DFT results

| compound | symmetry | case | method | hybrid-DFT (HSE06) adsorption energy for *H [eV] |
|---|---|---|---|---|
| Ni4CaB4 | P42/n | (100) facet | the study of adsorption in HSE06 (starting from r²SCAN's structures) | -0.56 |